First-principles data

Within r²SCAN+SOC, Al2V2Zr (space group P4/mbm) is found to have a unit cell volume (Z = 2) of 161.3 Å³. TaIrGe (space group F-43m) was studied in HSE06, where its unit cell volume equals 212.8 Å³ and its number of atoms in the cell equals 12.